First-principles data

| compound | space group | system | functional | remark | result | measured |
|---|---|---|---|---|---|---|
| Al4B2N2As3P | #1 | pressure: 5 GPa | PET-OMAD-S (machine-learned potential) | - | volume 14.2 Å³ per atom | - |
| Pt3O4 | Pm-3n | -1.5% uniaxial strain along [001] | SevenNet-l3i5 (machine-learned potential) | - | volume 13.0 Å³ per atom | - |
| interface between largely disordered Al3Zn and ZrO2, interfacial oxygen 7 nm⁻² | - | - | DFT (r2SCAN) | a learned potential made the glass | work function of the separated electrode 4.525 eV | - |
| Ag8BaS5 | #11 | - | DFT (r2SCAN) | - | Pugh ratio (K/G) 3.64; longitudinal sound velocity 3.30 km s⁻¹; sound velocity v_T (shear mode) 1.48 km s⁻¹; mean acoustic wave velocity 1.67 km s⁻¹; Debye temperature T_D 180 K; minimum lattice thermal conductivity κ_min 0.46 W m-1 K-1 | - |
| Mn3Ge | #59 | - | DFT (r2SCAN) | - | magnetization 0.56 T; spin polarization at E_F -19 % | Mn3Ge (D0_22, I4/mmm): saturation magnetisation 0.09 T (298 K) |
| Ti2CoNi2Ga | P-3m1 | - | DFT (r2SCAN) | - | E_form -0.50 eV atom⁻¹ | - |
| SrLa2Ta2N6 | I4/mmm | (101) surface, ending in TaN over N | DFT (r2SCAN) | - | change in distance of the outermost Ta atoms from the slab midplane on relaxation -0.17 angstrom; change in distance of the outermost N atoms from the slab midplane on relaxation 0.12 angstrom | - |
| CuSnF6 | P-1 | - | DFT (r2SCAN) | - | highest phonon frequency ω_max 652 1/cm; maximum ω_LO(Γ) 652 1/cm; ⟨ω_ph⟩ 281 1/cm; Θ_D from the first moment of the phonon DOS 538 K; max. phononic bandgap width 17 1/cm; zero-point energy 52.2 meV per atom | - |
| Mn4NbHf3 | #47 | - | DFT (r2SCAN) | - | T_MFA 1010 K; asymptotic Curie temperature 946 K | - |
| BiSO4F | #12 | - | DFT (r2SCAN) | - | closest S–O contact distance 1.45 angstrom; closest Bi–F contact distance 2.20 angstrom | - |
| Ni2RuS4 | Imma | 99Ru Mössbauer spectrum | DFT (r2SCAN) | - | isomer shift (IS) at the Ru site relative to Ru metal -0.38 mm/s; Ru Mössbauer quadrupole coupling constant e²qQ -0.63 mm/s; V_zz at the Ru nucleus -8.09 ×10²¹ V/m²; η_Q(Ru) 0.45 | - |
| Bi2Se3O10 (1 1 0) | #15 | terminated by O over half a layer of O and Se | DFT (r2SCAN) | - | γ_surf 0.31 J m⁻² | - |
| TiNbGeC | P-3m1 | - | DFT (r2SCAN) | - | E_form -0.76 eV atom⁻¹ | - |
| C28H24CoN4O10 (1 0 1) | #2 | terminated by HO (out of CH2O) over C (out of C2ON), N (out of H2ON), H (out of H3O), C and CH2, from the bulk band edges | hybrid DFT (HSE06) | - | surface EA 3.20 eV | - |
| Al2Ga2MgLa | #164 | - | DFT (r2SCAN) | - | reflectance at a wavelength of 450 nm 58 %; reflectance at a wavelength of 550 nm 62 %; reflectance at a wavelength of 633 nm 64 %; reflectance at a wavelength of 650 nm 64 % | - |
| YCaO2 | #166 | - | DFT (r2SCAN) | - | ρ 4.00 g cm⁻³; decomposition energy ΔE_d (compound minus competing phases) 106 meV per atom; atomization energy per atom 6.09 eV atom⁻¹ | - |